Zr$_4$S$_5$O$_3$ (Pm) by r2SCAN => cell volume V 225.5 Å³, number of formula units Z 1, volume per atom 18.79 Å³
Hf$_6$RuBi$_2$ (P$\bar{6}$2m) by r2SCAN => cell volume V 196.4 Å³, number of atoms in the cell 9, volume per atom 21.82 Å³
Ta$_2$TiCo$_9$ (P$\bar{3}$m1) by PBEsol => cell volume V (12 atoms) 136.4 Å³
V$_3$CrC$_4$ (P4/mmm) by PBEsol => cell volume V 68.64 Å³, number of atoms in the cell 8
Co$_3$N (P6$_3$22) by PET-OMat-S (machine-learned potential) => cell volume V 77.18 Å³, number of formula units Z 2
ZrWC (P3m1) by PBE => cell volume V (Z = 1) 43.34 Å³, volume per atom 14.45 Å³
Nb$_2$Cu (P4/nmm) by vdW-DF3-opt1 => cell volume V 94.51 Å³, number of formula units Z 2
CoAl7 (P-6m2) by PET-OMat-S (machine-learned potential) => cell volume V (Z = 1) 123.4 Å³, volume per atom 15.43 Å³
skutterudite CePt$_4$Ge$_{12}$ by r2SCAN => cell volume V 646.0 Å³, number of atoms in the cell 34
SnAs3 (Pmm2) by HSE06 => cell volume V (4 atoms) 89.55 Å³, volume per atom 22.39 Å³
CaAuMg$_2$Ga (Fmm2) by r2SCAN => cell volume V (20 atoms) 448.2 Å³
Si$_5$C (Imm2) by Tersoff (force field) (remark: doubtful: it relaxed to a cell whose proportions differ from the given one's by over 8%) => cell volume V 191.4 Å³, number of formula units Z 2
VP (Fm-3m) by RPBE (remark: doubtful) => cell volume V (8 atoms) 113.3 Å³
SrMgInAg (I4/mmm) by MACE-MPA-0 (machine-learned potential) => cell volume V (16 atoms) 422.8 Å³
HfTa$_2$O$_3$(PO$_4$)$_2$F$_2$ (Pc) by r²SCAN+rVV10 => cell volume V 528.5 Å³, number of formula units Z 2
BaPtAu$_4$ (Cmmm) by SevenNet-0 (machine-learned potential) => cell volume V 269.6 Å³, number of formula units Z 2
Mn$_2$SSe (R$\bar{3}$m) by SevenNet-0 (machine-learned potential) => cell volume V (hexagonal axes) 222.8 Å³, number of formula units Z 3
Sn3Hf3C4Ge2 (Pmm2) by PBEsol => cell volume V 230.1 Å³, number of atoms in the cell 12
V$_3$Ta$_5$ (P4/mmm) by PET-OMat-S (machine-learned potential) => cell volume V 132.2 Å³, number of atoms in the cell 8, volume per atom 16.52 Å³
Nb2MoGe2 (P4/mbm) by AM05 => cell volume V (10 atoms) 158.3 Å³
ordered AlP$_{0.6}$As$_{0.4}$ (R3m) by PET-OMat-S+D3(BJ) (machine-learned potential) => cell volume V (hexagonal axes) 636.6 Å³, number of atoms in the cell 30
Ti2ZnN (Cmcm) by r2SCAN => cell volume V (16 atoms) 201.4 Å³
LiInBr2 (I4/mcm) by r²SCAN+rVV10 => cell volume V (16 atoms) 421.3 Å³
Sc$_4$RhAl (F$\bar{4}$3m) by r2SCAN => cell volume V (96 atoms) 1997 Å³